Crystal & Method & Remark & Result & expt. \\
\hline
cubic GeTe(110)/tetragonal ScPO$_{4}$(100) & r²SCAN+rVV10 with HSE06 band edges & - & valence band offset ΔE$_{v}$ (positive if lower in ScPO$_{4}$) 4.45 eV; conduction band offset ΔE$_{c}$ (positive if lower in ScPO$_{4}$) -1.97 eV & - \\
cubic ZnGa$_{2}$O$_{4}$(100)/SnSe(010) (Cmcm) & r²SCAN+rVV10 with HSE06 band edges & - & valence band offset ΔE$_{v}$ (positive if lower in SnSe) -3.57 eV; conduction band offset ΔE$_{c}$ (positive if lower in SnSe) 0.355 eV & - \\
hexagonal GaN(10$\bar{1}$0)/zircon-type TaBO$_{4}$(100), fit 2 & r²SCAN+rVV10 with HSE06 band edges & - & valence band offset ΔE$_{v}$ (positive if lower in TaBO$_{4}$) 2.07 eV; conduction band offset ΔE$_{c}$ (positive if lower in TaBO$_{4}$) -0.0203 eV & - \\
monoclinic Lu$_{2}$WO$_{6}$(001)/tetragonal Cu$_{2}$HgGeS$_{4}$(110) & r²SCAN+rVV10 with HSE06 band edges & - & valence band offset ΔE$_{v}$ (positive if lower in Cu$_{2}$HgGeS$_{4}$) -2.19 eV; conduction band offset ΔE$_{c}$ (positive if lower in Cu$_{2}$HgGeS$_{4}$) 1.47 eV & - \\
TiO$_{2}$(101) (I4$_{1}$/amd)/cubic GaN(110) & r²SCAN+rVV10 with HSE06 band edges & - & valence band offset ΔE$_{v}$ (positive if lower in GaN) -1.71 eV; conduction band offset ΔE$_{c}$ (positive if lower in GaN) -1.12 eV & the interface of GaN with TiO2: valence band offset = 0.09 eV (GaN's edge is the higher, oxidised Ti film, XPS), conduction band offset = 0.34 eV (GaN's edge is the higher, oxidised Ti film, XPS) \\
Fm-3m CaSe(100) on I-42m Cu2WS4(001) & r²SCAN+rVV10 with HSE06 band edges & - & valence band offset ΔE$_{v}$ (positive if lower in Cu$_{2}$WS$_{4}$) 1.06 eV; conduction band offset ΔE$_{c}$ (positive if lower in Cu$_{2}$WS$_{4}$) 1.60 eV & - \\
cubic Si(110)/tetragonal Ga$_{2}$AsP(112) [zincblende (110)], fit 2 & HSE06 & not checked against measurements & valence band offset ΔE$_{v}$ (positive if lower in Ga$_{2}$AsP) 0.00 eV; conduction band offset ΔE$_{c}$ (positive if lower in Ga$_{2}$AsP) -0.64 eV & - \\
monoclinic Cu$_{2}$GeS$_{3}$(010)/zinc-blende AlSb(110) & r²SCAN+rVV10 with HSE06 band edges & - & valence band offset ΔE$_{v}$ (positive if lower in AlSb) 0.09 eV; conduction band offset ΔE$_{c}$ (positive if lower in AlSb) -0.24 eV & - \\
P4/nmm LaOCl(001) on P42/mnm SnO2(110) & r²SCAN+rVV10 with HSE06 band edges & - & valence band offset ΔE$_{v}$ (positive if lower in SnO$_{2}$) 0.31 eV; conduction band offset ΔE$_{c}$ (positive if lower in SnO$_{2}$) 3.06 eV & - \\
hexagonal InN(10$\bar{1}$0)/rhombohedral NaErS$_{2}$(0001) & r²SCAN+rVV10 with HSE06 band edges & 4f levels left out & valence band offset ΔE$_{v}$ (positive if lower in NaErS$_{2}$) 0.0699 eV; conduction band offset ΔE$_{c}$ (positive if lower in NaErS$_{2}$) -2.38 eV & - \\
tetragonal BaTiO$_{3}$(110)/tetragonal CuInSe$_{2}$(110) & r²SCAN+rVV10 with HSE06 band edges & - & valence band offset ΔE$_{v}$ (positive if lower in CuInSe$_{2}$) -2.55 eV; conduction band offset ΔE$_{c}$ (positive if lower in CuInSe$_{2}$) -0.01 eV & - \\
I41/amd BaCu2O2(001) on I-42m Cu2CdSnS4(001) & r²SCAN+rVV10 with HSE06 band edges & - & valence band offset ΔE$_{v}$ (positive if lower in Cu$_{2}$CdSnS$_{4}$) 0.03 eV; conduction band offset ΔE$_{c}$ (positive if lower in Cu$_{2}$CdSnS$_{4}$) 1.54 eV & - \\
c-BN(100)/rhombohedral GeTe(11$\bar{2}$0) & r²SCAN+rVV10 with HSE06 band edges & - & valence band offset ΔE$_{v}$ (positive if lower in GeTe) -1.76 eV; conduction band offset ΔE$_{c}$ (positive if lower in GeTe) 3.32 eV & - \\
tetragonal PrOBr(001)/cuprite Cu$_{2}$O(110) & r²SCAN+rVV10 with HSE06 band edges & 4f levels left out & valence band offset ΔE$_{v}$ (positive if lower in Cu$_{2}$O) -3.55 eV; conduction band offset ΔE$_{c}$ (positive if lower in Cu$_{2}$O) -0.123 eV & - \\
cubic BaF$_{2}$(111)/hexagonal Si$_{3}$N$_{4}$(10$\bar{1}$0) & r²SCAN+rVV10 with HSE06 band edges & - & valence band offset ΔE$_{v}$ (positive if lower in Si$_{3}$N$_{4}$) -2.88 eV; conduction band offset ΔE$_{c}$ (positive if lower in Si$_{3}$N$_{4}$) 0.164 eV & - \\
hexagonal InGaO$_{3}$(0001)/rhombohedral MgB$_{9}$N(0001) & r²SCAN+rVV10 with HSE06 band edges & - & valence band offset ΔE$_{v}$ (positive if lower in MgB$_{9}$N) -3.49 eV; conduction band offset ΔE$_{c}$ (positive if lower in MgB$_{9}$N) -2.54 eV & - \\